DFT results

Crystal, Symmetry, Method, Result
Ba4LaSe5, I4/mmm, r2SCAN+rVV10, Ba 5d contribution to N(EF) in states per eV per Ba atom 0.25; La 5d contribution to N(EF) in states per eV per La atom 0.96; La 4f contribution to N(EF) in states per eV per La atom 0.20; Se 4p contribution to N(EF) in states per eV per Se atom 0.027
FeRh6Pt, P-6m2, r2SCAN, Fe 3d contribution to N(EF) in states per eV per Fe atom 0.38; Rh 4d contribution to N(EF) in states per eV per Rh atom 1.13; Pt 5d contribution to N(EF) in states per eV per Pt atom 1.04
Y3Ir2PdSn3, P-62m, r2SCAN, Y 4d contribution to N(EF) in states per eV per Y atom 0.37; Ir 5d contribution to N(EF) in states per eV per Ir atom 0.43; Pd 4d contribution to N(EF) in states per eV per Pd atom 0.092; Sn 5s contribution to N(EF) in states per eV per Sn atom 0.018; Sn 5p contribution to N(EF) in states per eV per Sn atom 0.29
BaPdIn2Si, I4mm, r2SCAN, Ba 5d contribution to N(EF) in states per eV per Ba atom 0.41; Pd 4d contribution to N(EF) in states per eV per Pd atom 0.21; In 5s contribution to N(EF) in states per eV per In atom 0.11; In 5p contribution to N(EF) in states per eV per In atom 0.34; Si 3p contribution to N(EF) in states per eV per Si atom 0.44
NaEuCoH6, F-43m, r2SCAN, Eu 5d contribution to N(EF) in states per eV per Eu atom 0.013; Eu 4f contribution to N(EF) in states per eV per Eu atom 1.46; Co 3d contribution to N(EF) in states per eV per Co atom 0.035; H 1s contribution to N(EF) in states per eV per H atom 0.002
ScFe8Al3, P3m1, r2SCAN, Sc 3d contribution to N(EF) in states per eV per Sc atom 0.85; Fe 3d contribution to N(EF) in states per eV per Fe atom 0.71; Al 3p contribution to N(EF) in states per eV per Al atom 0.28
MgPd2Sn, P4/mmm, r2SCAN, Pd 4d contribution to N(EF) in states per eV per Pd atom 0.18; Sn 5s contribution to N(EF) in states per eV per Sn atom 0.083; Sn 5p contribution to N(EF) in states per eV per Sn atom 0.43
CuCo5Te8, F-43m, r2SCAN, Cu 3d contribution to N(EF) in states per eV per Cu atom 0.075; Co 3d contribution to N(EF) in states per eV per Co atom 0.26; Te 5s contribution to N(EF) in states per eV per Te atom 0.004; Te 5p contribution to N(EF) in states per eV per Te atom 0.23